* elpasolite Cs2NaYF6: DFT (r2SCAN) bulk modulus divided by modulus of rigidity 1.83, longitudinal speed of sound 3.86 km s⁻¹, shear wave velocity 2.17 km s⁻¹, Debye velocity 2.41 km s⁻¹, Debye temperature θD 272 K, lower limit of lattice thermal conductivity 0.65 W/(m K)
* CaCuGa2 (Cmcm): DFT (r2SCAN) (remark: metallic, and in good metals electrons carry most of the heat) bulk modulus divided by modulus of rigidity 1.65, longitudinal speed of sound 4.28 km s⁻¹, shear wave velocity 2.48 km s⁻¹, Debye velocity 2.75 km s⁻¹, Debye temperature θD 310 K, lower limit of lattice thermal conductivity 0.74 W/(m K)
* BaTi4O9 (barium titanium oxide) (Pmmn): DFT (r2SCAN) bulk modulus divided by modulus of rigidity 2.58, longitudinal speed of sound 7.21 km s⁻¹, shear wave velocity 3.64 km s⁻¹, Debye velocity 4.08 km s⁻¹, Debye temperature θD 525 K, lower limit of lattice thermal conductivity 1.5 W/(m K)
* ZnNb6S8 (zinc niobium sulfide) (P-3): DFT (r2SCAN) (remark: metallic, and in good metals electrons carry most of the heat) bulk modulus divided by modulus of rigidity 1.52, longitudinal speed of sound 5.73 km s⁻¹, shear wave velocity 3.39 km s⁻¹, Debye velocity 3.76 km s⁻¹, Debye temperature θD 426 K, lower limit of lattice thermal conductivity 1.0 W/(m K)
* Sc3Pd2In intermetallic (P4/mmm): DFT (r2SCAN) (remark: metallic, and in good metals electrons carry most of the heat) bulk modulus divided by modulus of rigidity 2.50, longitudinal speed of sound 4.78 km s⁻¹, shear wave velocity 2.44 km s⁻¹, Debye velocity 2.74 km s⁻¹, Debye temperature θD 303 K, lower limit of lattice thermal conductivity 0.74 W/(m K)
* Ni5PdSe8 (F-43m): DFT (r2SCAN) (remark: metallic, and in good metals electrons carry most of the heat) bulk modulus divided by modulus of rigidity 3.09, longitudinal speed of sound 4.43 km s⁻¹, shear wave velocity 2.11 km s⁻¹, Debye velocity 2.37 km s⁻¹, Debye temperature θD 268 K, lower limit of lattice thermal conductivity 0.70 W/(m K)
* ZrFe6Ga6 intermetallic (Immm): DFT (r2SCAN) (remark: metallic, and in good metals electrons carry most of the heat) bulk modulus divided by modulus of rigidity 1.76, longitudinal speed of sound 5.57 km s⁻¹, shear wave velocity 3.17 km s⁻¹, Debye velocity 3.52 km s⁻¹, Debye temperature θD 436 K, lower limit of lattice thermal conductivity 1.1 W/(m K)
* Ba2IrPdGe (barium iridium palladium germanide) (P4/nmm): DFT (r2SCAN) (remark: metallic, and in good metals electrons carry most of the heat) bulk modulus divided by modulus of rigidity 2.44, longitudinal speed of sound 3.04 km s⁻¹, shear wave velocity 1.57 km s⁻¹, Debye velocity 1.75 km s⁻¹, Debye temperature θD 170 K, lower limit of lattice thermal conductivity 0.36 W/(m K)
* Zr4Ag intermetallic (C2/m): DFT (r2SCAN) (remark: metallic, and in good metals electrons carry most of the heat) bulk modulus divided by modulus of rigidity 2.81, longitudinal speed of sound 4.51 km s⁻¹, shear wave velocity 2.22 km s⁻¹, Debye velocity 2.49 km s⁻¹, Debye temperature θD 265 K, lower limit of lattice thermal conductivity 0.63 W/(m K)
* HfZr2Ti intermetallic (I-4m2): DFT (r2SCAN) (remark: metallic, and in good metals electrons carry most of the heat) bulk modulus divided by modulus of rigidity 2.81, longitudinal speed of sound 4.15 km s⁻¹, shear wave velocity 2.04 km s⁻¹, Debye velocity 2.29 km s⁻¹, Debye temperature θD 245 K, lower limit of lattice thermal conductivity 0.59 W/(m K)
* LaYAuZn intermetallic (P4mm): DFT (r2SCAN) (remark: metallic, and in good metals electrons carry most of the heat) bulk modulus divided by modulus of rigidity 2.42, longitudinal speed of sound 3.57 km s⁻¹, shear wave velocity 1.84 km s⁻¹, Debye velocity 2.06 km s⁻¹, Debye temperature θD 211 K, lower limit of lattice thermal conductivity 0.48 W/(m K)
* YbNi2B2C (I4/mmm): DFT (r2SCAN) (remark: metallic, and in good metals electrons carry most of the heat) bulk modulus divided by modulus of rigidity 2.15, longitudinal speed of sound 5.93 km s⁻¹, shear wave velocity 3.18 km s⁻¹, Debye velocity 3.55 km s⁻¹, Debye temperature θD 482 K, lower limit of lattice thermal conductivity 1.4 W/(m K)
* YZn13 (Fm-3c): DFT (r2SCAN) (remark: metallic, and in good metals electrons carry most of the heat) bulk modulus divided by modulus of rigidity 2.24, longitudinal speed of sound 4.59 km s⁻¹, shear wave velocity 2.43 km s⁻¹, Debye velocity 2.71 km s⁻¹, Debye temperature θD 325 K, lower limit of lattice thermal conductivity 0.85 W/(m K)
* CuAu-type InGaP2: DFT (r2SCAN) bulk modulus divided by modulus of rigidity 1.76, longitudinal speed of sound 5.49 km s⁻¹, shear wave velocity 3.12 km s⁻¹, Debye velocity 3.47 km s⁻¹, Debye temperature θD 364 K, lower limit of lattice thermal conductivity 0.81 W/(m K)
* Ca4MgTe5 (calcium magnesium telluride) (R-3m): r2SCAN+rVV10 bulk modulus divided by modulus of rigidity 1.59, longitudinal speed of sound 4.23 km s⁻¹, shear wave velocity 2.47 km s⁻¹, Debye velocity 2.74 km s⁻¹, Debye temperature θD 261 K, lower limit of lattice thermal conductivity 0.52 W/(m K)
* Ba2LaAg6 intermetallic (P6/mmm): DFT (r2SCAN) (remark: metallic, and in good metals electrons carry most of the heat) bulk modulus divided by modulus of rigidity 3.01, longitudinal speed of sound 2.94 km s⁻¹, shear wave velocity 1.41 km s⁻¹, Debye velocity 1.59 km s⁻¹, Debye temperature θD 156 K, lower limit of lattice thermal conductivity 0.35 W/(m K)
* Au2SnBi (Pmmn): r2SCAN+rVV10 (remark: metallic, and in good metals electrons carry most of the heat) bulk modulus divided by modulus of rigidity 4.42, longitudinal speed of sound 3.10 km s⁻¹, shear wave velocity 1.29 km s⁻¹, Debye velocity 1.46 km s⁻¹, Debye temperature θD 151 K, lower limit of lattice thermal conductivity 0.38 W/(m K)